r2SCAN+rVV10 predicts that KYGeS4 (P21) (at 600 K) has a frequency below which heat is carried in 100 nm grains (50%) of 41 cm-1 and a frequency below which heat is carried in 100 nm grains (90%) of 171 cm-1.
r2SCAN+rVV10 predicts that H2IRb3 (P-3m1, no. 164) has a mean electron mass of 0.53 m_e.
DFT-HSE06 gives a neutral missing Si atom (v_Si) (4-fold site) in Ca2InNi4Si3 (P-4m2, no. 115) (30-site supercell, all Δμ = 0 relative to the elemental phases) (remark: doubtful: it includes the strain energy of another functional's geometry) a defect formation energy of 1.20 eV.
DFT-r2SCAN gives ScHfAu4 (P4/mmm) an energy of formation of -0.76 eV/atom.
DFT-r2SCAN gives AlCs3Ge2O7 (C2/c, no. 15) a highest polar longitudinal frequency of 911 cm-1.
DD-PBE0 gives gallium orthoniobate (C2/m, no. 12) (+1.5% biaxial strain parallel to (001)) a calculated band gap of 5.71 eV.
DFT-r2SCAN gives IrNTi6 (P-1, no. 2) (remark: metallic, and in good metals electrons carry most of the heat) a bulk over shear modulus of 1.90, a longitudinal sound speed of 6.25 km/s, a transverse sound speed of 3.47 km/s, a mean sound speed of 3.87 km/s, a Debye temperature of 469 K and a minimum lattice thermal conductivity of 1.2 W/(m K).
DFT-r2SCAN gives Ga2Sc8Ti (C2/m, no. 12) an electrons per atom (filled shells, Ga 4p) of 2.8 and a band centre from the Fermi level (filled shells, Ga 4p) of -2.00 eV.
DFT-r2SCAN predicts that CMn2Zn (R-3m, no. 166) has a volume of 11.3 Å³/atom.
DFT-r2SCAN predicts that Nb2ScSi2 (P4/mbm, no. 127) has a phonon-limited resistivity at 300 K of 18.4 μΩ cm.
r2SCAN+rVV10 gives Br8Ge3K2 (C2/m, no. 12) a mean Bader basin volume (K) of 21.8 Å³, a mean Bader basin volume (Ge) of 17.8 Å³ and a mean Bader basin volume (Br) of 39.0 Å³.
MACE-MPA-0 (machine-learned potential) gives Cu2Te3Zr (C2/m, no. 12) a lowest optical phonon at the zone centre (negative if imaginary) of 40.56 cm⁻¹.